Simulation summary

| Compound | Space group | Method | Result |
|---|---|---|---|
| Mn₂CoRu₃Sn₂ | Fmmm, no. 69 | PBEsol | unit cell volume 456.6 Å³; number of formula units Z 4 |
| BaCd₂AuZn | I4mm, no. 107 | PET-MAD-S 1.6 (machine-learned potential) | unit cell volume 252.3 Å³; number of atoms in the cell 10 |
| TaNbTiN₃ | P6̄, no. 174 | PET-OMat-S (machine-learned potential) | unit cell volume 67.35 Å³; number of atoms in the cell 6 |
| GaZr2AsSeS | P-4m2 | r²SCAN | unit cell volume (12 atoms) 223.0 Å³; volume per atom 18.58 Å³ |
| YPSe₄ | P1̄, no. 2 | optB86b-vdW | unit cell volume 319.2 Å³; number of formula units Z 2 |
| Sc₂O₃ (scandium oxide) | R3̄c, no. 167 | PBE | unit cell volume (hexagonal axes) 358.8 Å³; number of atoms in the cell 30 |
| NiSb₂ (nickel diantimonide) | Pnnm, no. 58 | PBEsol | unit cell volume (Z = 2) 123.9 Å³; volume per atom 20.65 Å³ |
| KNaS | P4̄3m, no. 215 | HSEsol | unit cell volume (12 atoms) 330.0 Å³; volume per atom 27.50 Å³ |
| Sc₄RhIr₂Ga | R3̄m, no. 166 | r²SCAN | unit cell volume (hexagonal axes) 409.4 Å³; number of formula units Z 3 |
| HfSnMo2O10 | P-1 | r²SCAN+D3(BJ) | unit cell volume 213.4 Å³; number of atoms in the cell 14 |
| ZrAl₈C₇ | R3̄m, no. 166 | HSE06 | unit cell volume (hexagonal axes, 48 atoms) 556.8 Å³ |
| RhSn | P6₃/mmc, no. 194 | PBEsol | unit cell volume (4 atoms) 75.10 Å³ |
| Cu₂BS₃ | Cmc2₁, no. 36 | r²SCAN | unit cell volume (Z = 4) 365.3 Å³; volume per atom 15.22 Å³ |
| CaCu₂Zn₂B | P4/mmm, no. 123 | HSE06 | unit cell volume (6 atoms) 92.59 Å³ |
| fcc vanadium dihydride | - | WC | unit cell volume (Z = 4) 72.78 Å³ |
| Ru7Co | Fm-3m | HSE06 | unit cell volume (Z = 4) 412.7 Å³ |
| CaNb2O6 | Pbcn | r²SCAN | unit cell volume (Z = 4) 453.7 Å³; volume per atom 12.60 Å³ |
| ZrTi₂HfO₈ | Cmmm, no. 65 | r²SCAN | unit cell volume 276.9 Å³; number of formula units Z 2 |
| Y2O2Te | I4/mmm | PBEsol | unit cell volume 185.8 Å³; number of formula units Z 2 |
| TlNaCu₂Se₂ | P3̄m1, no. 164 | r²SCAN | unit cell volume 130.9 Å³; number of atoms in the cell 6 |
| KSn₂ | P3̄m1, no. 164 | r²SCAN | unit cell volume 110.2 Å³; number of atoms in the cell 3 |
| Zn2MnWS6 | C2/m | r²SCAN+rVV10 | unit cell volume 1502 Å³; number of atoms in the cell 80 |
| TiO₂ (titanium dioxide) | R3̄m, no. 166 | r²SCAN | unit cell volume (hexagonal axes, Z = 3) 106.7 Å³ |
| HfSnO₄ | P4̄m2, no. 115 | PBE | unit cell volume 69.48 Å³; number of atoms in the cell 6 |
| chalcopyrite BeGeN₂ | - | LDA | unit cell volume (16 atoms) 144.8 Å³ |
| WMoSe₄ | Pmma, no. 51 | PBE+D3(BJ) | unit cell volume 237.0 Å³; number of atoms in the cell 12 |
| Hf₂Sn | I4/mmm, no. 139 | PET-OMAD-S (machine-learned potential) | unit cell volume (Z = 2) 127.6 Å³ |
| Al3GaTeSeS2 | Pm | AM05 | unit cell volume 211.4 Å³; number of atoms in the cell 8 |
| EuCdGeS₄ | Ama2, no. 40 | HSEsol | unit cell volume (28 atoms) 659.1 Å³; volume per atom 23.54 Å³ |
| C₂H₈BrN | C2/m, no. 12 | vdW-DF | unit cell volume 509.7 Å³; number of formula units Z 4 |
| Cs₃SO₄F | I4/mcm, no. 140 | PBEsol | unit cell volume 745.6 Å³; number of formula units Z 4; volume per atom 20.71 Å³ |
| ZrB₃ | P3̄m1, no. 164 | r²SCAN | unit cell volume 476.2 Å³; number of formula units Z 12 |